1. Mn0.25Ti0.75B (Pnma), random-alloy phase: r²SCAN heat of mixing 25.1 meV per atom, Ω (regular solution model) 0.268 eV per shared site, spin magnetisation per atom 0.20 μB/atom, density ρ 4.99 g cm⁻³, excess volume relative to Vegard's law 0.5 %
2. MgW0.1Mo0.9O4 (P2/c), random-alloy phase: r²SCAN heat of mixing -0.1 meV per atom, Ω (regular solution model) -0.004 eV per shared site, density ρ 4.91 g cm⁻³, excess volume relative to Vegard's law 0.0 %